First-principles data

Compound; Symmetry; Theory; Remark; Result
antiperovskite InLa3N; -; hybrid DFT (HSE06); -; unit cell volume (Z = 1) 135.4 Å³
Ba2FeCoZn2As4; P-4m2; DFT (r2SCAN); -; unit cell volume (10 atoms) 219.6 Å³
CrSbBi; C2/m; rev-vdW-DF2; doubtful: it relaxed to a cell whose proportions differ from the given one's by over 8%; unit cell volume (12 atoms) 281.2 Å³
InGa3N2Sb2; Cm; DFT-PBEsol; -; "unit cell volume 314.6 Å³; number of formula units Z 2"
MgScGaO4; R3m; DFT-PBE; -; "unit cell volume (hexagonal axes, Z = 3) 243.7 Å³; volume per atom 11.60 Å³"
Pt2NiZr; Cmcm; DFT (r2SCAN); -; "unit cell volume 243.8 Å³; number of atoms in the cell 16"
In2CH2; P-3m1; TM; -; unit cell volume (Z = 1) 80.63 Å³
Sn2Ir2Ba; I4/mmm; DFT (r2SCAN); -; unit cell volume (Z = 2) 240.3 Å³
Ir2NbB2; C2/m; DFT (r2SCAN); -; "unit cell volume 245.4 Å³; number of atoms in the cell 20"
silicon tetrachloride; I-43m; rev-vdW-DF2; doubtful: two programs disagree under rev-vdW-DF2; unit cell volume (10 atoms) 328.5 Å³
SnNi3PtSi; P3m1; DFT-PBEsol; -; "unit cell volume 160.8 Å³; number of atoms in the cell 12"
Bi2Ti2SrO; P4/mmm; DFT-PBEsol; -; "unit cell volume 134.0 Å³; number of atoms in the cell 6"
Pd3PtGe2Si2; Pm; DFT (r2SCAN); -; "unit cell volume 124.6 Å³; number of formula units Z 1; volume per atom 15.57 Å³"
Cu2BaSb2; P4/nmm; OFR2; -; "unit cell volume (Z = 2) 228.6 Å³; volume per atom 22.86 Å³"
Rh4AuMg3; P4/mmm; DFT (r2SCAN); -; "unit cell volume (Z = 1) 119.8 Å³; volume per atom 14.97 Å³"
GaLiK2F6; Fm-3m; rev-vdW-DF2; -; "unit cell volume 514.5 Å³; number of formula units Z 4"
Al7Pt; Fmmm; PET-OMat-S (machine-learned potential); -; "unit cell volume 504.2 Å³; number of formula units Z 4; volume per atom 15.76 Å³"
Ga2RuMn; P4/mmm; PET-OMat-S (machine-learned potential); -; "unit cell volume 56.02 Å³; number of atoms in the cell 4"
PbCd2S3; I4/mmm; DFT (r2SCAN); -; "unit cell volume 270.4 Å³; number of formula units Z 2"
Fe3V5; Cmmm; PET-OMat-S (machine-learned potential); -; "unit cell volume 193.5 Å³; number of atoms in the cell 16"
MgCd2HgTe4; P3m1; DFT-PBEsol; -; "unit cell volume 272.6 Å³; number of formula units Z 1; volume per atom 34.07 Å³"
HfZr3Se8; P-43m; DFT (r2SCAN); -; "unit cell volume 286.9 Å³; number of atoms in the cell 12; volume per atom 23.90 Å³"
NbTa3CaSrSi8O28; P1; DFT (r2SCAN); -; unit cell volume (42 atoms) 595.1 Å³
Na2Ca3B5O18S2H2Cl; C2/c; DFT (r2SCAN); -; "unit cell volume (Z = 4) 1474 Å³; volume per atom 11.17 Å³"